Computed values

Q: What does r2SCAN+rVV10 shifted to the HSE06 gap give for C8H11ClN4S (space group P-1)?
A: The refractive index nearly perpendicular to (100) at a wavelength of 589 nm is 1.57, the principal refractive index at 589 nm (19° from b) is 1.93 and the principal index of refraction at λ = 589 nm with vibration direction 39° from c is 2.15.

Q: What does HSE give for SiAsSe3 (space group R-3)?
A: The calculated minimum direct band gap is 1.91 eV and the calculated E_gap with SO coupling is 1.75 eV.

Task: estimate the HSE06 with spin–orbit coupling result for a Si/SiGe (Ge content 31.25%) heterostructure, strained to Si0.25Ge0.75 (110).
Answer: conduction band step from Si to Si0.6875Ge0.3125 0.179 eV, valence band step from Si0.6875Ge0.3125 to Si -0.161 eV, calculated bandgap of Si 0.909 eV and calculated bandgap of Si0.6875Ge0.3125 0.927 eV

Q: What does r2SCAN with spin–orbit coupling give for Ca2OsN4 (space group P21)?
A: The magnitude of the valence-band spin splitting is 31 meV, the spin splitting of the conduction band is 0.00 meV and the CB spin-splitting coefficient α is 0.08 eV Å.